Y3Co2Te2 (P-3m1) by r2SCAN+rVV10 => volume of the unit cell 169.1 Å³, number of formula units Z 1
B32 ZnLi by DFT (PBEsol) => cell volume V 222.8 Å³, number of atoms in the cell 16
Sc2O3 (C2/c) by DFT (PBE) => unit cell volume (40 atoms) 524.0 Å³, volume per atom 13.10 Å³
B5NAs4 (R3m) by GFN1-xTB (tight binding) => cell volume (hexagonal axes) 353.2 Å³, number of formula units Z 3